DFT results

| crystal | space group | case | functional | result |
|---|---|---|---|---|
| Ba2NpPuO6 | C2/m | - | r2SCAN+U | average volume per atom 17 Å³/atom |
| LaOBr | P4/nmm | holes in the valence band | HSE06+SOC | thermopower at 900 K for a doping level of 1e+18 cm⁻³ 771 uV/K; thermopower at 900 K for a doping level of 1e+19 cm⁻³ 573 uV/K; thermopower at 900 K for a doping level of 1e+20 cm⁻³ 376 uV/K; thermopower at 900 K for a doping level of 1e+21 cm⁻³ 190 uV/K |
| Pd<sub>2</sub>Ni<sub>4</sub>O<sub>9</sub> | P-3c1 | - | r2SCAN+U | nickel 3d density of states at the Fermi energy per eV per nickel atom 0.23; palladium 4d density of states at the Fermi energy per eV per palladium atom 0.15; oxygen 2p density of states at the Fermi energy per eV per oxygen atom 0.26 |
| Sn2O(SO4) | P-421c | Cl on O's site, site 8e at 0.15 0.32 0.44, in the growth that favours it most | r2SCAN with HSE06 band edges | defect formation energy ΔH<sub>D</sub>,q (q = +1, E<sub>F</sub> = E<sub>V</sub>) -0.46 eV; defect formation energy ΔH<sub>D</sub>,q (q = 0, E<sub>F</sub> = E<sub>V</sub>) 1.79 eV; defect formation energy ΔH<sub>D</sub>,q (q = -1, E<sub>F</sub> = E<sub>V</sub>) 3.09 eV |